Simulation summary

Formula, Symmetry, Functional, Heat of formation [eV atom⁻¹]
LiFe2P3O10, No. 11, r²SCAN+U, -2.33